Formula  Symmetry  Case  Method  Remark  Midgap formation energy [eV]
monoclinic ZrO$_{2}$  P2$_{1}$/c  Co interstitial, Δμ at the growth limit of lowest defect ΔH$_{f}$  r2SCAN with HSE06 band edges  -  1.53
Cd4TeSe3  R3m  Co on Cd's site, site 3a at 0 0 0, in the growth that favours it most  r2SCAN+rVV10 with HSE06 band edges  -  0.15
Ca2ThSi8O20  I422  Li on Ca's site, in the growth that favours it most  r2SCAN with HSE06 band edges  further charges may be stable  0.42
zircon-type ScPO4  I41/amd  Cl on O's site, in the growth that favours it most  r2SCAN with HSE06 band edges  -  2.88